Simulation summary

CsEr2Ag3Te5 (space group Cmcm)
functional: r2SCAN+rVV10
ω_max: 155 cm⁻¹
highest LO phonon frequency at Γ: 155 cm⁻¹
average phonon frequency: 89 cm⁻¹
Debye temperature from the first moment of the phonon density of states: 172 K
largest phonon DOS gap: 0 cm⁻¹
energy of zero-point lattice vibrations: 16.6 meV atom⁻¹

Sc₄N₂Se₃ (space group C2/m, monoclinic)
functional: DFT (r2SCAN)
ω_max: 776 cm⁻¹
highest LO phonon frequency at Γ: 776 cm⁻¹
average phonon frequency: 262 cm⁻¹
Debye temperature from the first moment of the phonon density of states: 502 K
largest phonon DOS gap: 76 cm⁻¹
energy of zero-point lattice vibrations: 48.7 meV atom⁻¹